DFT results

HSE12s+SOC predicts that Hf2TaVC4 (Cmmm) (on the lattice of Hf2TaNbC4) (remark: doubtful: the cells may be in different spin or electronic states, so their differences needn't come from the stated change) has a density of electronic states g(E) within roughly 0.2 eV on either side of the Fermi level of 0.202 states/eV per atom.

r²SCAN gives tetragonal Sr₂IrPd₃Ge₄ (P4̄m2, No. 115) a n(Ir 5d) per atom summed over filled states of 8.1, an occupied Ir 5d band center relative to the Fermi level of -2.97 eV, a n(Pd 4d) per atom summed over filled states of 9.3, an occupied Pd 4d band center relative to the Fermi level of -3.65 eV, a n(Ge 4s) per atom summed over filled states of 1.5 and an occupied Ge 4s band center relative to the Fermi level of -8.81 eV.

PBEsol+DMFT gives orthorhombic Fe₂Mn₃Pt₂Ni (Pmm2, No. 25) (biaxially strained by +1.5% in the (001) plane) a largest persistent d-electron local moment in the paramagnet of 3.300 Bohr magnetons and a largest instantaneous d-shell magnetic moment of 3.524 Bohr magnetons.

r²SCAN predicts that the tetragonal La₂RhIn₈(113) surface (P4/mmm, No. 123) (outermost layer 2 In, subsurface LaIn) has an In surface-atom displacement along the outward normal, referenced to the slab center of -0.09 Å.

r²SCAN predicts that monoclinic K₃PuO₄(OH)₂·2H₂O (P2₁/c, No. 14) has a shortest O–H distance of 0.97 Å, a shortest Pu–O distance of 1.84 Å and a shortest K–O distance of 2.69 Å.

r2SCAN+rVV10 gives Rb2LiGdI6 (Fm-3m) a valence-band effective DOS at 300 K of 2.4e+20 per cm³, a ΔE to next VB (same spin) of 0.00 eV and an energy distance to the opposite-spin VBM of 0.01 eV.

r²SCAN predicts that tetragonal Pd₂OF₂ (I4₁/amd, No. 141) has a Froehlich coupling parameter of the electron polaron of 1.68, an electron polaron binding energy Ep of 72 meV, a hole Fröhlich parameter αh of 1.87, a polaron binding energy for holes of 80 meV and an effective longitudinal optical phonon frequency of 42 meV.

r2SCAN+rVV10 and r2SCAN predicts that AsSe2 (C2) (remark: signs depend on the cell's orientation) has a piezo constant e14 of 0.02 C/m2, a piezo constant e16 of 0.23 C/m2, a piezo constant e21 of 0.31 C/m2, a piezo constant e22 of 1.49 C/m2, a piezo constant e23 of 0.08 C/m2 and a piezo constant e25 of 0.04 C/m2.

PBEsol+SOC gives α-ThSi2-type LaSi2 (I41/amd) a density of electronic states g(E) within roughly 0.2 eV on either side of the Fermi level of 0.486 states/eV per atom.

r2SCANh gives tetragonal LiCu₁₅P₁₆N₃₂ (I4̄, No. 82) a magnetization M of 0.0 μB per atom.

r2SCAN+rVV10 predicts that orthorhombic BaZnBi₃ (Pmn2₁, No. 31) has a n(Bi 6p) per atom summed over filled states of 3.8 and an occupied Bi 6p band center relative to the Fermi level of -2.62 eV.

HSE predicts that the tetragonal Rh₄PtAl₅(110) surface (P4/mmm, No. 123) (d_slab = 4.2 Å) has a vacuum work function of 4.8 eV.

r²SCAN predicts that monoclinic Ag₂HgGeSeS₃ (Cm, No. 8) has an EFG Vzz (Ag) of -5.77 ×10²¹ V/m², an Ag quadrupolar asymmetry parameter ηQ of 0.90 and a Ge quadrupolar asymmetry parameter ηQ of 0.49.

r²SCAN predicts that Au2InSn2 (P21/m) has an elastic stiffness constant C11 of 112 GPa, an elastic stiffness constant C12 of 55.9 GPa, an elastic stiffness constant C13 of 56.6 GPa, an elastic stiffness constant C22 of 63.5 GPa, an elastic stiffness constant C23 of 61.3 GPa and an elastic stiffness constant C33 of 77.9 GPa.

r2SCAN+rVV10 predicts that orthorhombic AuTe₂I (Pmma, No. 51) has an EFG Vzz (Te) of 33.8 ×10²¹ V/m², a Te quadrupolar asymmetry parameter ηQ of 0.10, an EFG Vzz (I) of 16.8 ×10²¹ V/m², an I quadrupolar asymmetry parameter ηQ of 0.98, a magnitude of the I quadrupole coupling constant of 280 MHz and a highest NQR transition frequency for I of 74.2 MHz.

r2SCAN+rVV10 predicts that trigonal Cs₃Ag₂CaCl₉ (P3̄m1, No. 164) has a plasma energy of 0.93 eV, a vF,rms of 1.83 ×10⁵ m/s, a resistivity–mean free path product (ρλ) of 114 ×10⁻¹⁶ Ω m², a minimum unscreened plasma frequency of 0.59 eV, a largest principal plasma frequency of 1.06 eV and a ρλ product along the best axis of 92.5 ×10⁻¹⁶ Ω m².

r2SCAN+rVV10 gives monoclinic C₉H₁₅CoNO₇P₂ (Cc, No. 9) a shortest H–O distance of 0.97 Å, a shortest H–C distance of 1.08 Å, a dNN(C–C) of 1.39 Å, a shortest N–C distance of 1.47 Å, a shortest P–O distance of 1.50 Å and a shortest Co–O distance of 2.03 Å.

LDA gives orthorhombic FeRuGa₆ (Pmn2₁, No. 31) a calculated band gap Eg of 0.3 eV.

r²SCAN gives tetragonal Ti₃FeNi₂ (P4/mmm, No. 123) a magnetic polarization J of 0.11 T and a degree of spin polarisation at the Fermi energy of -13 %.

r²SCAN gives monoclinic Cu₃Au₂Zn₂ (C2/m, No. 12) an EFG Vzz (Zn) of 3.36 ×10²¹ V/m², a Zn quadrupolar asymmetry parameter ηQ of 0.56, a magnitude of the Zn quadrupole coupling constant of 9.91 MHz and a highest NQR transition frequency for Zn of 2.82 MHz.

r2SCAN+U gives rhombohedral Ba₂UVO₆ (R3̄m, No. 166) an enthalpy of formation of -3.3 eV atom⁻¹.

r²SCAN predicts that the (100) surface of LaPd5Ag2 (I4/mmm) (6.2 Å film) has an average nearest-neighbor distance ⟨dNN⟩ of 2.780 Å, a separation of the film's two opposite outermost atomic planes of 4.335 Å and a shortest nearest-neighbor distance of 2.713 Å.

r2SCAN with HSE06 band edges predicts that a Si-site vacancy in 27R-silicon carbide (Wyck. 3a, frac. coords. 0 0 0.44) has a number of unpaired spins in charge state +2 of 0.00, a number of unpaired spins in charge state +1 of 1, a number of unpaired spins in charge state -1 of 3 and a number of unpaired spins in charge state -2 of 2.

r²SCAN gives crystalline ZrN in contact with a-Al₂O₃, interfacial oxygen 7 nm⁻² (remark: a learned potential made the glass) a Φm,vac (separated metal slab) of 4.621 eV.

r2SCAN+U+rVV10 shifted to the HSE06 gap gives monoclinic Rb₂VI₅ (Cm, No. 8) a real part of the refractive index for E ∥ b at 589 nm of 2.07, a refractive index at 589 nm for light polarized at 11° to a of 2.13 and a n(589 nm) at 51° from c of 2.19.

HSE predicts that Sc on the Hf site adjacent to Sn on the Hf site in m-hafnia has a metastable (2−/3−) level relative to the valence band maximum of 4.45 eV and a metastable (2−/3−) level's depth below the conduction band minimum of 1.24 eV.

r²SCAN gives tetragonal UCu₄Al₈ (I4/mmm, No. 139) a U-projected spin moment magnitude from a calculation with spin-orbit coupling of 2.31 Bohr magnetons.

r²SCAN gives orthorhombic NiIr (Pnma, No. 62) a plasma energy of 4.16 eV, a vF,rms of 2.64 ×10⁵ m/s, a resistivity–mean free path product (ρλ) of 8.48 ×10⁻¹⁶ Ω m², a minimum unscreened plasma frequency of 3.11 eV, a largest principal plasma frequency of 4.85 eV and a ρλ product along the best axis of 6.53 ×10⁻¹⁶ Ω m².

HSE predicts that a neutral O interstitial in tetragonal ZrPd₁₄Sn (P4/mmm, No. 123) (32-atom supercell, referenced to the pure elements) (remark: doubtful: it includes the strain energy of another functional's geometry) has a ΔEf of 0.2 eV.

HSE predicts that hexagonal vanadium nitride (P6₃mc, No. 186) has a calculated band gap Eg of 0.0 eV. Experimentally, VN (NaCl type, Fm-3m) has a band gap of 0 eV (a metal, no gap).

r²SCAN gives tetragonal Mg₄Pd₁₅Sn (P4/mmm, No. 123) an average volume per atom of 15 Å³ per atom.

r²SCAN gives LuGa2 (Imma) a r.m.s. band velocity at the Fermi level of 0.61 ×10⁶ m/s, a ħω_ln of 14 meV, a ħω̄_2 of 16 meV, an EPC constant λ × second moment of the phonon energy ⟨ω²⟩ of 110 meV², a phonon energy at which the cumulative electron-phonon coupling λ(ω) reaches half its total of 14 meV and a maximum phonon energy of 28 meV.